Calculated properties

r2SCAN predicts that AlZnPS (No. 160) has a unit cell volume (hexagonal axes, Z = 3) of 240.6 Å³.
WC gives K3F2Cl (No. 164) a unit cell volume (6 atoms) of 133.4 Å³.
PBEsol gives Fe3RuSi4 (No. 146) a unit cell volume (hexagonal axes) of 271.3 Å³ and a number of atoms in the cell of 24.
PBE predicts that AlGaSc2S6 (No. 146) has a unit cell volume (hexagonal axes) of 597.6 Å³, a number of atoms in the cell of 30 and a volume per atom of 19.92 Å³.